Simulation summary

Sr2Sn (Pnma, No. 62); r²SCAN; strongest infrared line 87 cm-1; strongest infrared line's intensity 149 km/mol; total infrared intensity 616 km/mol; highest polar longitudinal frequency 148 cm-1
Ca3Ga9Al2 (Immm, No. 71); r²SCAN; absorption of a small sphere in water (400 to 700 nm) 9.7 μm²/μm³; absorption of a small sphere in water (700 to 1350 nm) 4.5 μm²/μm³
epsilon-Cu3Sn (Cmcm); rev-vdW-DF2; formation energy 0.00 eV/atom [measured: Cu3Sn (ε): formation enthalpy -31 kJ/mol (298 K)]
Ta2WTe6 (C2/m, No. 12); r2SCAN+rVV10; electrons per atom (filled shells, Ta 5d) 4.1; band centre from the Fermi level (filled shells, Ta 5d) -2.69 eV; electrons per atom (filled shells, W 5d) 5.2; band centre from the Fermi level (filled shells, W 5d) -2.43 eV; electrons per atom (filled shells, Te 5s) 1.8; band centre from the Fermi level (filled shells, Te 5s) -11.46 eV
CaScPu2O8 (Pmmn); r2SCAN shifted to the HSE06 gap; computed onset above band gap 0.05 eV; onset of direct absorption at 10 per μm 2.78 eV; direct absorption at 589 nm 0.00 per μm; efficiency of an ideal solar cell 0.5 μm thick by direct absorption 8.9 %
TiCoPt2 (P4/mmm, No. 123); r²SCAN; shear modulus 126 GPa; Young's modulus 319 GPa; Poisson ratio 0.27; density 14.7 g/cm³; hydrostatic bulk modulus 228 GPa; universal anisotropy index 0.43
Mg(HSO4)2 (magnesium bisulfate) (P2_1/c, No. 14); r²SCAN (remark: without LO-TO splitting); highest zone-center phonon 3343 cm-1
Y4Bi2AsP (P2/m, No. 10); r2SCAN+rVV10; interband ε2 (0.5 eV) 4.1; interband ε2 (0.75 eV) 9.6; interband ε2 (1 eV) 10; interband ε2 (1.25 eV) 13; interband ε2 (1.5 eV) 12; interband ε2 (2 eV) 9.1